First-principles data

When ThRhAs (P4/nmm) is calculated with DFT (PBEsol), the volume of the unit cell is 131.6 Å³, the number of formula units Z is 2 and the volume per atom is 21.93 Å³.

When Ba2ZrRuO6 (P4/mmm) is calculated with SevenNet-0 (machine-learned potential), the volume of the conventional unit cell (Z = 1) is 144.8 Å³.